At the r2SCAN level, ScCu4Zn8 (space group I4/mmm) shows a shear elastic modulus of 46.3 GPa, a Young's modulus E of 122 GPa, a Poisson ratio of 0.32, a crystallographic density Dx of 7.61 g/cc, a hydrostatic bulk modulus of 114 GPa and an elastic anisotropy (universal index) of 0.67.

At the r2SCAN level, Mn3FeS6 (space group P1) shows a shear elastic modulus of 21 GPa and a Young's modulus E of 58 GPa.

According to r2SCAN, AgGeS2 (space group Pmn21) has a shear elastic modulus of 15.3 GPa, a Young's modulus E of 41.6 GPa, a Poisson ratio of 0.35, a crystallographic density Dx of 4.67 g/cc, a hydrostatic bulk modulus of 39.1 GPa and an elastic anisotropy (universal index) of 2.4.

According to r2SCAN+rVV10, AgTe5 (space group Cmcm) has a shear elastic modulus of 13 GPa and a Young's modulus E of 36 GPa.

According to r2SCAN+rVV10, Ba7Ga4Sb9 (space group Pmmn) has a shear elastic modulus of 16.5 GPa, a Young's modulus E of 42.8 GPa, a Poisson ratio of 0.29, a crystallographic density Dx of 5.54 g/cc, a hydrostatic bulk modulus of 33.5 GPa and an elastic anisotropy (universal index) of 1.2. As measured, it has a density of 5.58 g/cm³ (orthorhombic, calculated from X-ray cell).

According to r2SCAN, CaPdAs2 (space group Cmcm) has a shear elastic modulus of 17.1 GPa, a Young's modulus E of 47.1 GPa, a Poisson ratio of 0.37, a crystallographic density Dx of 5.83 g/cc, a hydrostatic bulk modulus of 53.9 GPa and an elastic anisotropy (universal index) of 23.

According to r2SCAN+U, murdochite-type Ni6MnO8 has a shear elastic modulus of 95.7 GPa, a Young's modulus E of 245 GPa, a Poisson ratio of 0.28, a crystallographic density Dx of 6.14 g/cc, a hydrostatic bulk modulus of 185 GPa and an elastic anisotropy (universal index) of 0.04.

According to r2SCAN, NiRh2Ir (space group I4/mmm) has a shear elastic modulus of 154 GPa, a Young's modulus E of 391 GPa, a Poisson ratio of 0.27, a crystallographic density Dx of 14.4 g/cc, a hydrostatic bulk modulus of 281 GPa and an elastic anisotropy (universal index) of 0.47.

According to r2SCAN+U, Fe8O9 (space group P-1) has a shear elastic modulus of 67.8 GPa, a Young's modulus E of 178 GPa, a Poisson ratio of 0.31, a crystallographic density Dx of 5.47 g/cc, a hydrostatic bulk modulus of 156 GPa and an elastic anisotropy (universal index) of 0.03.

According to r2SCAN, Mn3Ni2Si (space group Fd-3m) has a shear elastic modulus of 90 GPa and a Young's modulus E of 221 GPa.

At the r2SCAN level, Ta4ZnGe (space group P4/mcc) shows a shear elastic modulus of 126 GPa, a Young's modulus E of 314 GPa, a Poisson ratio of 0.25, a crystallographic density Dx of 14.4 g/cc, a hydrostatic bulk modulus of 208 GPa and an elastic anisotropy (universal index) of 0.13.

According to r2SCAN, Mn3CoAs4 (space group P-3m1) has a shear elastic modulus of 50 GPa and a Young's modulus E of 124 GPa.

At the r2SCAN level, LaCoSn (space group P63/mmc) shows a shear elastic modulus of 38 GPa and a Young's modulus E of 96 GPa.

At the r2SCAN level, Ca3Sc2(SeO3)6 (space group R-3c) shows a shear elastic modulus of 27.2 GPa, a Young's modulus E of 69.4 GPa, a Poisson ratio of 0.28, a crystallographic density Dx of 3.75 g/cc, a hydrostatic bulk modulus of 48.7 GPa and an elastic anisotropy (universal index) of 0.97.

At the r2SCAN level, BaBe2N2 (space group I4/mcm) shows a shear elastic modulus of 63.6 GPa, a Young's modulus E of 159 GPa, a Poisson ratio of 0.25, a crystallographic density Dx of 4.53 g/cc, a hydrostatic bulk modulus of 97.4 GPa and an elastic anisotropy (universal index) of 1.7.

At the r2SCAN level, ScVC2 (space group P63/mmc) shows a shear elastic modulus of 151 GPa, a Young's modulus E of 367 GPa, a Poisson ratio of 0.21, a crystallographic density Dx of 4.70 g/cc, a hydrostatic bulk modulus of 214 GPa and an elastic anisotropy (universal index) of 0.05.

According to r2SCAN, Y2Pt8B (space group Amm2) has a shear elastic modulus of 61.3 GPa, a Young's modulus E of 165 GPa, a Poisson ratio of 0.35, a crystallographic density Dx of 15.4 g/cc, a hydrostatic bulk modulus of 183 GPa and an elastic anisotropy (universal index) of 0.69.

At the r2SCAN+rVV10 level, C7H11NO4S (space group P-1) shows a shear elastic modulus of 7.1 GPa, a Young's modulus E of 18.4 GPa, a Poisson ratio of 0.30, a crystallographic density Dx of 1.61 g/cc, a hydrostatic bulk modulus of 14.2 GPa and an elastic anisotropy (universal index) of 2.9.

At the r2SCAN level, Ni3Cu (space group Pmmn) shows a shear elastic modulus of 80.7 GPa, a Young's modulus E of 214 GPa, a Poisson ratio of 0.33, a crystallographic density Dx of 9.27 g/cc, a hydrostatic bulk modulus of 205 GPa and an elastic anisotropy (universal index) of 0.43.

According to r2SCAN, TaSbO4 (space group Pnna) has a shear elastic modulus of 52.1 GPa, a Young's modulus E of 134 GPa, a Poisson ratio of 0.28, a crystallographic density Dx of 7.42 g/cc, a hydrostatic bulk modulus of 100 GPa and an elastic anisotropy (universal index) of 1.2. As measured, TaSbO4 (stibiotantalite, Pna21) has a density of 7.53 g/cm³ (calculated from X-ray cell).

According to r2SCAN, Hf4InGeC2 (space group P-6m2) has a shear elastic modulus of 103 GPa, a Young's modulus E of 251 GPa, a Poisson ratio of 0.22, a crystallographic density Dx of 11.5 g/cc, a hydrostatic bulk modulus of 150 GPa and an elastic anisotropy (universal index) of 0.00.

According to r2SCAN, SrTaNbIr2 (space group I-4m2) has a shear elastic modulus of 58.5 GPa, a Young's modulus E of 154 GPa, a Poisson ratio of 0.32, a crystallographic density Dx of 11.6 g/cc, a hydrostatic bulk modulus of 139 GPa and an elastic anisotropy (universal index) of 0.19.

According to r2SCAN, TiCuP2 (space group P4/nmm) has a shear elastic modulus of 71.7 GPa, a Young's modulus E of 183 GPa, a Poisson ratio of 0.28, a crystallographic density Dx of 5.30 g/cc, a hydrostatic bulk modulus of 137 GPa and an elastic anisotropy (universal index) of 0.05.

At the r2SCAN level, CaCuGe2O6 (space group P21/c) shows a shear elastic modulus of 48.9 GPa, a Young's modulus E of 128 GPa, a Poisson ratio of 0.31, a crystallographic density Dx of 4.88 g/cc, a hydrostatic bulk modulus of 107 GPa and an elastic anisotropy (universal index) of 1.1.